Calculated properties

formula	space group	method	remark	result
NbV2C	Cmcm	MS-B86bl	doubtful: it includes the strain energy of another functional's geometry	E_f -0.40 eV atom⁻¹
LaTe(100) (Fm-3m)/MgCO3(10-14) (R-3c) Schottky contact	-	r2SCAN+rVV10 with HSE06 band edges	this method failed a lab check: a barrier's change between two metals on one substrate	Schottky barrier Φn 1.29 eV; Schottky barrier Φp 5.86 eV
RbZn2(BO3)Br2	R32	r²SCAN	-	maximum polar-mode LO frequency ωLO 1310 cm⁻¹
amorphous silicon aluminum oxynitride (Si0.86Al0.14O1.219N0.474)	-	HSE06	a learned potential made the glass	calculated band gap Eg including band-tail states 4.912 eV